DFT results

Within r²SCAN+rVV10, Ca5Zn2Bi5 (C2/m, monoclinic) is found to have an ε″ (interband, 3 eV) of 16 and an ε″ (interband, 5 eV) of 6.8. Y2Ir3Zn (R-3m, rhombohedral) was studied in r2SCAN, where its L* (CIELAB colour) equals 78, its CIE a* equals 0.00, its b* (CIELAB color) equals -3 and its colour coordinate C* (CIELAB) equals 3. Within r²SCAN with HSE06 band edges, the O self-interstitial in SrGeTeO6 (P312, trigonal) is found to have an emission FWHM at room temperature for electron capture in charge state +1 of 0.86 eV. Co7(HPO4)4(PO4)2 (P-1) was studied in r²SCAN+U, where its volume dependence of the magnetic moment, ∂ln m/∂ln V equals 0.02 and its B equals 113 GPa. Y2Ru3Ge (R-3m, rhombohedral) was studied in r2SCAN, where its ε″ (interband, 3 eV) equals 13 and its ε″ (interband, 5 eV) equals 8.5. Within LDA, CrAl (110) (Imma, orthorhombic) (slab thickness = 8.6 Å) (remark: doubtful) is found to have a N(E) within ~0.2 eV of E_F of 0.760 states/eV per atom, a near-E_F spin polarization of 5.12 % and a maximum atom-resolved spin moment of 2.827 μB. Within r²SCAN+U, BiMnO3 (C2/c) (at 300 K) is found to have a phonon thermal conductivity along the a axis of 2.5 W m⁻¹ K⁻¹, a κ_L,b of 2.3 W m⁻¹ K⁻¹ and a κ_L along c of 2.2 W m⁻¹ K⁻¹. RbInTe2 (I4/mcm) was studied in r²SCAN+rVV10 (remark: without LO-TO splitting), where its top zone-centre optical mode equals 188 cm⁻¹.